Crystal	Symmetry	Theory	Result
Li2GeF6	P42/mnm	r²SCAN+rVV10	total magnetic moment per atom 0.00 μB/atom
Te4TiTl4	P21/c, #14	r²SCAN+rVV10	total magnetic moment per atom 0.00 μB/atom
InGaSSe	Cm	PET-MAD-S 1.6+D3(BJ) (machine-learned potential)	bulk elastic modulus 32 GPa
HfTiC2	P4/mmm	GGA-PBEsol	isotropic aggregate V_P 7.368 km/s; speed of sound (shear waves, polycrystal) 4.493 km/s; Θ_D (elastic) 661.2 K